{"compound": "cadmium tin phosphide (110) [I-42d]/AlInP2 (100) [P-4m2] [zincblende (110)] heterostructure", "method": "HSE06 hybrid DFT", "remark": "not checked against measurements", "valence offset (film less substrate) [eV]": 0.25, "conduction offset (film less substrate) [eV]": -0.73}
{"compound": "gallium selenide (0001) [P63/mmc]/InSbS3 (001) [Pnma] heterostructure", "method": "r²SCAN+rVV10 with HSE06 band edges", "valence offset (film less substrate) [eV]": 1.06, "conduction offset (film less substrate) [eV]": 0.70}